Computed values

1. Pt4AgZn5 in P4/mmm: r2SCAN 5d orbital population per Pt atom (occupied states) 9.3, centre of gravity of the occupied Pt 5d states with respect to the Fermi energy -3.49 eV, 4d orbital population per Ag atom (occupied states) 9.9, centre of gravity of the occupied Ag 4d states with respect to the Fermi energy -5.47 eV, 3d orbital population per Zn atom (occupied states) 10, centre of gravity of the occupied Zn 3d states with respect to the Fermi energy -7.56 eV
2. Sn₃Pt₂S₈Se₂ in P3m1, -1.5% uniaxial strain along [11-20], other dimensions held: r2SCAN+D3(BJ) strain energy Es 2.428 meV/atom, uniaxial normal stress (compression negative) -2.416 GPa